First-principles data

| Crystal | Symmetry | Functional | Energy above hull [meV/atom] | Cohesive energy [eV/atom] | States at Fermi level [per eV per atom] | Unenhanced Sommerfeld coefficient [mJ/(mol K²)] | Density [g/cm³] | Formation energy with spin-orbit coupling [eV/atom] |
|---|---|---|---|---|---|---|---|---|
| CrNi14Sb | P4/mmm, no. 123 | r2SCAN | 46 | 4.43 | 1.19 | 44.8 | 9.21 | 0.015 |
| V12NiSn3 | Pmmm, no. 47 | r2SCAN | 57 | 4.50 | 0.91 | 34.4 | 7.15 | -0.096 |